Computed values

Q: What does r²SCAN give for La2Ir4InSb3 (P-4m2)?
A: The Im ε_inter at ħω = 3 eV is 12 and the Im ε_inter at ħω = 5 eV is 8.6.

Q: What does r²SCAN give for Pd₂CuAg₅ (Pbam)?
A: The Im ε_inter at ħω = 3 eV is 9.2 and the Im ε_inter at ħω = 5 eV is 3.9.

Task: estimate the r²SCAN result for La3Ge2Si2 (C2/m).
Answer: Im ε_inter at ħω = 3 eV 14 and Im ε_inter at ħω = 5 eV 8.8

Task: estimate the r²SCAN result for ZrTa₄Nb₅ (P4/mmm).
Answer: Im ε_inter at ħω = 0.5 eV 99, Im ε_inter at ħω = 0.75 eV 35, Im ε_inter at ħω = 1 eV 19, Im ε_inter at ħω = 1.25 eV 15, Im ε_inter at ħω = 1.5 eV 12 and Im ε_inter at ħω = 2 eV 11

Task: estimate the r2SCAN+rVV10 result for CoRh₂Te₆ (C2/m).
Answer: Im ε_inter at ħω = 0.5 eV 38, Im ε_inter at ħω = 0.75 eV 26, Im ε_inter at ħω = 1 eV 22, Im ε_inter at ħω = 1.25 eV 21, Im ε_inter at ħω = 1.5 eV 20 and Im ε_inter at ħω = 2 eV 20

Q: What does r²SCAN give for TiV₂Pt (P4₂/mmc)?
A: The Im ε_inter at ħω = 3 eV is 14 and the Im ε_inter at ħω = 5 eV is 9.8.

Q: What does r²SCAN give for LiZrSe₂ (P3̄m1)?
A: The Im ε_inter at ħω = 3 eV is 2.9 and the Im ε_inter at ħω = 5 eV is 10.

Q: What does r²SCAN give for CaNiSb (I41md)?
A: The Im ε_inter at ħω = 0.5 eV is 11, the Im ε_inter at ħω = 0.75 eV is 15, the Im ε_inter at ħω = 1 eV is 14, the Im ε_inter at ħω = 1.25 eV is 18, the Im ε_inter at ħω = 1.5 eV is 21 and the Im ε_inter at ħω = 2 eV is 8.0.

Q: What does r²SCAN give for Pt₁₂AgSb₃ (P4/mmm)?
A: The Im ε_inter at ħω = 0.5 eV is 31, the Im ε_inter at ħω = 0.75 eV is 35, the Im ε_inter at ħω = 1 eV is 39, the Im ε_inter at ħω = 1.25 eV is 34, the Im ε_inter at ħω = 1.5 eV is 33 and the Im ε_inter at ħω = 2 eV is 37.

Q: What does r2SCAN+rVV10 give for LaIn₃Te₄ (R3̄m)?
A: The Im ε_inter at ħω = 3 eV is 23 and the Im ε_inter at ħω = 5 eV is 6.8.

Task: estimate the r²SCAN result for AlTa₄S₈ (P6₃/mmc).
Answer: Im ε_inter at ħω = 3 eV 9.6 and Im ε_inter at ħω = 5 eV 8.8

Task: estimate the r²SCAN result for KGa (Pnma).
Answer: Im ε_inter at ħω = 0.5 eV 15, Im ε_inter at ħω = 0.75 eV 4.8, Im ε_inter at ħω = 1 eV 2.3, Im ε_inter at ħω = 1.25 eV 2.4, Im ε_inter at ħω = 1.5 eV 3.1 and Im ε_inter at ħω = 2 eV 10

Q: What does r²SCAN give for Sc₂MnIn (P4/mmm)?
A: The Im ε_inter at ħω = 0.5 eV is 43, the Im ε_inter at ħω = 0.75 eV is 32, the Im ε_inter at ħω = 1 eV is 23, the Im ε_inter at ħω = 1.25 eV is 15, the Im ε_inter at ħω = 1.5 eV is 13 and the Im ε_inter at ħω = 2 eV is 14.

Task: estimate the r2SCAN+rVV10 result for Cs4PtH6 (Im-3m).
Answer: Im ε_inter at ħω = 3 eV 0.82 and Im ε_inter at ħω = 5 eV 0.86

Q: What does r²SCAN give for Pt₇InB₂ (C222)?
A: The Im ε_inter at ħω = 0.5 eV is 100, the Im ε_inter at ħω = 0.75 eV is 59, the Im ε_inter at ħω = 1 eV is 41, the Im ε_inter at ħω = 1.25 eV is 34, the Im ε_inter at ħω = 1.5 eV is 28 and the Im ε_inter at ħω = 2 eV is 21.

Task: estimate the r²SCAN result for TiTaZn₂ (P4/mmm).
Answer: Im ε_inter at ħω = 3 eV 16 and Im ε_inter at ħω = 5 eV 6.0

Q: What does r²SCAN give for CuSiP₂ (I4̄2d)?
A: The Im ε_inter at ħω = 3 eV is 4.3 and the Im ε_inter at ħω = 5 eV is 9.9.

Q: What does r²SCAN give for Mg2Cu5Zn (P4/mmm)?
A: The Im ε_inter at ħω = 3 eV is 13 and the Im ε_inter at ħω = 5 eV is 4.9.

Task: estimate the r²SCAN result for LaZrPd2 (P4/mmm).
Answer: Im ε_inter at ħω = 0.5 eV 50, Im ε_inter at ħω = 0.75 eV 36, Im ε_inter at ħω = 1 eV 27, Im ε_inter at ħω = 1.25 eV 19, Im ε_inter at ħω = 1.5 eV 15 and Im ε_inter at ħω = 2 eV 14

Q: What does r²SCAN give for Ba₂HfTaS₆ (R3̄m)?
A: The Im ε_inter at ħω = 3 eV is 6.5 and the Im ε_inter at ħω = 5 eV is 5.9.

Q: What does r²SCAN give for Ta3ReRu (P4/mmm)?
A: The Im ε_inter at ħω = 3 eV is 22 and the Im ε_inter at ħω = 5 eV is 15.

Task: estimate the r²SCAN result for CsPa₂O₆ (Fd3̄m).
Answer: Im ε_inter at ħω = 0.5 eV 15, Im ε_inter at ħω = 0.75 eV 6.1, Im ε_inter at ħω = 1 eV 2.6, Im ε_inter at ħω = 1.25 eV 1.3, Im ε_inter at ħω = 1.5 eV 0.90 and Im ε_inter at ħω = 2 eV 1.1

Q: What does r²SCAN give for Sc5TiCu6 (Immm)?
A: The Im ε_inter at ħω = 0.5 eV is 91, the Im ε_inter at ħω = 0.75 eV is 44, the Im ε_inter at ħω = 1 eV is 20, the Im ε_inter at ħω = 1.25 eV is 13, the Im ε_inter at ħω = 1.5 eV is 11 and the Im ε_inter at ħω = 2 eV is 8.3.

Q: What does r²SCAN give for Sc₃InO (Pm3̄m)?
A: The Im ε_inter at ħω = 3 eV is 10 and the Im ε_inter at ħω = 5 eV is 7.0.